Calculated properties

Compound  Method  Energy relative to the Pnma structure [meV/atom]
cubic perovskite calcium titanium oxide  MACE-MPA-0 (machine-learned potential)  66.09